compound & functional & interband contribution to ε2 at 0.5 eV & interband contribution to ε2 at 0.75 eV & interband contribution to ε2 at 1 eV & interband contribution to ε2 at 1.25 eV & interband contribution to ε2 at 1.5 eV & interband contribution to ε2 at 2 eV \\
\hline
cubic Ti₃Sb & r²SCAN & 60 & 55 & 42 & 31 & 30 & 23 \\